Computed values

r2SCAN+rVV10 gives SmPrCl3 [C2/m] (remark: 4f levels left out) a ΔE_hull of 1 meV per atom and a crystal density of 4.69 g/cm³.
PBEsol gives K6H2ClF3 [Cm] a ΔHf of -1.74 eV atom⁻¹.
r2SCAN+U gives NiMg14CuO16 [Pmmm] a ΔE_hull of 12 meV per atom and a crystal density of 4.01 g/cm³.
r2SCAN+rVV10 gives Cu2CsBr3 [Cmcm] a ΔE_hull of 1 meV per atom, a cohesive energy of 3.18 eV atom⁻¹ and a crystal density of 4.96 g/cm³.
r2SCAN+rVV10 gives IrSnS3 [P21/m] a calculated bandgap energy of 0.00 eV.
PBEsol0 predicts that K2CsI3 [P-3m1] has a calculated Eg (direct) of 5.500 eV.
r2SCAN predicts that Pt6MnLa2B [R-3m] has a DOS at the Fermi level of 0.36 per eV per atom.
r2SCAN+rVV10 predicts that ZnIr2Te4 [Fd-3m] has an incompressibility of 86 GPa.